According to MACE-MPA-0 (machine-learned potential), Mg2Zn [C2/m] has a volume of the conventional unit cell (12 atoms) of 237.3 Å³.